First-principles data

Q: What does G₀W₀@PBEsol give for MgZr4N5 (I4/m) (start: PBEsol)?
A: The τ_e at 2 eV (G₀W₀, PBEsol starting point) is 7.3 fs, the electron inelastic mean free path at 2 eV (G0W0 on top of PBEsol) is 4.4 nm, the G0W0/PBEsol hot-hole lifetime at 2 eV is 9.4 fs, the PBEsol+G₀W₀ inelastic mean free path (IMFP) of 2 eV holes is 6.23 nm and the electron inelastic mean free path at 5 eV (G0W0 on top of PBEsol) is 1.2 nm.

Q: What does G₀W₀@PBEsol give for MoB-type WB (start: PBEsol)?
A: The τ_e at 2 eV (G₀W₀, PBEsol starting point) is 8.1 fs, the electron inelastic mean free path at 2 eV (G0W0 on top of PBEsol) is 3.4 nm, the G0W0/PBEsol hot-hole lifetime at 2 eV is 11.9 fs, the PBEsol+G₀W₀ inelastic mean free path (IMFP) of 2 eV holes is 6.4 nm and the electron inelastic mean free path at 5 eV (G0W0 on top of PBEsol) is 1.3 nm.